[r²SCAN+rVV10] glassy Si–B–O–N (33.9 at.% Si, 8.5 at.% B, 11.5 at.% O and 46.1 at.% N) (remark: a learned potential made the glass): lattice vibrational entropy at 300 K = 1.175 k_B per atom, zero-point energy (ZPE) = 117 meV atom⁻¹
[r²SCAN+rVV10] glassy Ga8.3La7.9Te19.8O64 (remark: a learned potential made the glass): lattice vibrational entropy at 300 K = 2.89 k_B per atom, zero-point energy (ZPE) = 61.4 meV atom⁻¹
[r²SCAN+rVV10] glassy Si22.1Al6.9Ti5.5O65.5 (remark: a learned potential made the glass): lattice vibrational entropy at 300 K = 1.78 k_B per atom, zero-point energy (ZPE) = 97.5 meV atom⁻¹
[r²SCAN+rVV10] amorphous C56H28Si11O5 at 1.690 g/cm³ (remark: a learned potential made the glass): lattice vibrational entropy at 300 K = 0.966 k_B per atom, zero-point energy (ZPE) = 184 meV atom⁻¹
[r2SCAN meta-GGA] melt-quenched amorphous TaNbAl (atomic ratio Ta:Nb:Al = 59:23:18) (remark: a learned potential made the glass; some cells are partly ordered): lattice vibrational entropy at 300 K = 4.37 k_B per atom, zero-point energy (ZPE) = 29.7 meV atom⁻¹
[r²SCAN+rVV10] glassy Ti29.3Hf4O66.7 (remark: a learned potential made the glass): lattice vibrational entropy at 300 K = 2.08 k_B per atom, zero-point energy (ZPE) = 74.1 meV atom⁻¹
[r²SCAN+rVV10] glassy SbTe (atomic ratio Sb:Te = 26:74) (remark: a learned potential made the glass): lattice vibrational entropy at 300 K = 6.17 k_B per atom, zero-point energy (ZPE) = 16.1 meV atom⁻¹
[r²SCAN+rVV10] amorphous Hf72Si28 oxide (remark: a learned potential made the glass): lattice vibrational entropy at 300 K = 2.24 k_B per atom, zero-point energy (ZPE) = 77.9 meV atom⁻¹
[r²SCAN+rVV10] glassy La26Al14O60 (remark: a learned potential made the glass): lattice vibrational entropy at 300 K = 2.71 k_B per atom, zero-point energy (ZPE) = 63.1 meV atom⁻¹
[r²SCAN+rVV10] amorphous La41Zr30Ta29 oxide (remark: a learned potential made the glass): lattice vibrational entropy at 300 K = 2.62 k_B per atom, zero-point energy (ZPE) = 63.1 meV atom⁻¹
[r²SCAN+rVV10] glassy Si31.5Mg2.7O65.8 (remark: a learned potential made the glass; the cells have voids): lattice vibrational entropy at 300 K = 1.70 k_B per atom, zero-point energy (ZPE) = 103 meV atom⁻¹
[r²SCAN+rVV10] glassy SiTe (atomic ratio Si:Te = 23:77) (remark: a learned potential made the glass): lattice vibrational entropy at 300 K = 5.38 k_B per atom, zero-point energy (ZPE) = 26.3 meV atom⁻¹
[r2SCAN meta-GGA] melt-quenched amorphous CoFeB (atomic ratio Co:Fe:B = 45:29:26) (remark: a learned potential made the glass): lattice vibrational entropy at 300 K = 2.84 k_B per atom, zero-point energy (ZPE) = 52.4 meV atom⁻¹
[r²SCAN+rVV10] glassy AsSeS (atomic ratio As:Se:S = 25:70:5) (remark: a learned potential made the glass): lattice vibrational entropy at 300 K = 5.12 k_B per atom, zero-point energy (ZPE) = 26.3 meV atom⁻¹
[r²SCAN+rVV10] glassy Hf17.6Ti7.2Ta4.2Zr3.6O67.4 (remark: a learned potential made the glass): lattice vibrational entropy at 300 K = 2.31 k_B per atom, zero-point energy (ZPE) = 70.4 meV atom⁻¹
[r²SCAN+rVV10] glassy Ba–O–Bi–Si (11.2 at.% Ba, 61.4 at.% O, 9.1 at.% Bi and 18.3 at.% Si) (remark: a learned potential made the glass): lattice vibrational entropy at 300 K = 2.67 k_B per atom, zero-point energy (ZPE) = 76.2 meV atom⁻¹